DFT results

r2SCAN+U run on Rb2KMnO4 (space group Imm2) finished: Mn local moment = 1.55 Bohr magnetons
DFT-r2SCAN run on MnRuZn₂ (space group I4/mmm, #139) finished: Mn local moment = 3.79 Bohr magnetons, Ru local moment = 0.80 Bohr magnetons, Zn local moment = -0.05 Bohr magnetons
DFT-r2SCAN run on RbCuRu₂O₈ (space group R3̄, #148) finished: Cu local moment = -0.42 Bohr magnetons, Ru local moment = 0.51 Bohr magnetons
DFT-r2SCAN run on YAm₄N₅ (space group I4/m, #87) finished: Y local moment = 0.07 Bohr magnetons, Am local moment = 5.56 Bohr magnetons
r2SCAN+U run on KVP₄O₁₂ (space group C2/m, #12) finished: V local moment = 1.55 Bohr magnetons
DFT-r2SCAN run on RbMg4Mn6O15 (space group Im-3m) finished: Mn local moment = 2.96 Bohr magnetons
DFT-r2SCAN run on neptunium(IV) selenite (Np(SeO₃)₂) (space group P2₁/c, #14) finished: Np local moment = 2.62 Bohr magnetons
DFT-r2SCAN run on Ce₂CoNi₂ (space group C2/m, #12) finished: Ce local moment = -0.23 Bohr magnetons, Co local moment = 0.59 Bohr magnetons, Ni local moment = 0.14 Bohr magnetons
DFT-r2SCAN run on FeNi₁₂Ge₃ (space group P4/mmm, #123) finished: Fe local moment = 3.24 Bohr magnetons
DFT-r2SCAN run on Na₂AmIO₆ (space group R3̄, #148) finished: Am local moment = 5.37 Bohr magnetons
r2SCAN+rVV10 run on Cs₇Np₃O₆Cl₁₂ (space group I4̄3d, #220) finished: O local moment = -0.05 Bohr magnetons
DFT-r2SCAN run on Ni₁₂CuSn₃ (space group P4/mmm, #123) finished: Cu local moment = 0.04 Bohr magnetons